Computed values

MnNi3S4 [P-43m] / HSE06 / unit cell volume (Z = 1): 132.6 Å³ / volume per atom: 16.57 Å³
orthorhombic LaFe2SbAs [Cmcm] / GGA-PBEsol / unit cell volume: 373.2 Å³ / number of atoms in the cell: 20
orthorhombic Ta2O5 [Cmmm] / GGA-PBEsol / unit-cell volume: 193.5 Å³ / number of atoms in the cell: 14 / volume per atom: 13.82 Å³
cubic Cs2LiAlBr6 [Fm-3m] / r2SCAN+rVV10 / unit cell volume: 1183 Å³ / number of formula units Z: 4 / volume per atom: 29.57 Å³
rutile NbO2 [P42/mnm] / GGA-PBE / volume of the conventional unit cell: 73.60 Å³ / number of atoms in the cell: 6
Mo6RuGa [Pm-3] / r²SCAN / conventional cell volume (8 atoms): 121.5 Å³
trigonal HfZr4WN6 [P3m1] / r2SCAN+SOC / volume of the conventional unit cell: 139.3 Å³ / number of formula units Z: 1
A15 Nb3Si [Pm-3n] / r²SCAN / volume of the conventional unit cell (8 atoms): 132.5 Å³
orthorhombic Gd3Pt4Al2Ge2 [Cmcm] / PBE+U / volume of the conventional unit cell: 899.8 Å³ / number of atoms in the cell: 44
trigonal Sc2Ti3N4 [P-3m1] / GGA-PBEsol / volume of the unit cell: 98.81 Å³ / number of atoms in the cell: 9
LaGe2Al2 [I4/mmm] / GGA-PBEsol / unit cell volume: 199.9 Å³ / number of atoms in the cell: 10 / volume per atom: 19.99 Å³
cubic Ti3In [Pm-3m] / revTPSS / volume of the unit cell: 69.46 Å³ / number of formula units Z: 1
HfSSe [P3m1] / PBE+D3(BJ) / volume of the unit cell (Z = 5): 342.8 Å³
tetragonal La2Rh4GaAl3 [P-4m2] / PET-OMat-S (machine-learned potential) / volume of the unit cell: 191.1 Å³ / number of formula units Z: 1
hexagonal Hf6CoGe2 [P-62m] / r²SCAN / unit-cell volume (9 atoms): 169.5 Å³ / volume per atom: 18.83 Å³
YRhPdZn [F-43m] / SevenNet-0 (machine-learned potential) / cell volume V (Z = 4): 280.8 Å³
orthorhombic GeZr2O6 [C222] / rigid-ion Morse (force field) / unit cell volume: 428.4 Å³ / number of atoms in the cell: 18
tetragonal NbCu2Al [P4mm] / r²SCAN / unit cell volume: 55.62 Å³ / number of atoms in the cell: 4
hexagonal LaMn2Li3 [P6/mmm] / GGA-PBEsol / unit cell volume: 112.7 Å³ / number of formula units Z: 1 / volume per atom: 18.79 Å³
PbAl2SnO6 [R32] / r²SCAN / unit cell volume (hexagonal axes, Z = 3): 319.7 Å³ / volume per atom: 10.66 Å³
Cs2SeBr6 [Fm-3m] / r2SCAN+rVV10 / cell volume: 1218 Å³ / number of formula units Z: 4
rhombohedral NaLaTe2 [R-3m] / PET-OMat-S+D3(BJ) (machine-learned potential) / volume of the unit cell (hexagonal axes): 396.0 Å³ / number of formula units Z: 3 / volume per atom: 33.00 Å³
periclase (MgO) / GGA-PBEsol / unit-cell volume (8 atoms): 74.96 Å³
Zr6Zn2P [P-62m] / r²SCAN / cell volume V: 178.8 Å³ / number of atoms in the cell: 9
tetragonal Ti3Rh2Pd [P4/mmm] / SevenNet-0 (machine-learned potential) / unit-cell volume (6 atoms): 92.37 Å³
tetragonal Y3Pd2Al [P4/mmm] / GGA-PBEsol / conventional cell volume (Z = 1): 128.8 Å³ / volume per atom: 21.47 Å³
trigonal GaBNAs [P3m1] / PBE+D4 / unit-cell volume: 51.21 Å³ / number of atoms in the cell: 4 / volume per atom: 12.80 Å³
tetragonal ordered ZrAgSi1.5Ge0.5 [P-4m2] / PET-OMAD-S (machine-learned potential) / unit cell volume (8 atoms): 134.1 Å³
face-centered cubic Cu / GGA-PBE / volume of the unit cell (4 atoms): 47.95 Å³
tetragonal NaMnAsO4 [I-4] / HSE06 / unit-cell volume (14 atoms): 223.6 Å³
rhombohedral Si5Ge4Sn [R3m] / PET-OMAD-S (machine-learned potential) / conventional cell volume (hexagonal axes): 670.1 Å³ / number of formula units Z: 3
RbLi3S2 [C2/m] / SevenNet-0+D3(BJ) (machine-learned potential) / conventional cell volume: 466.8 Å³ / number of formula units Z: 4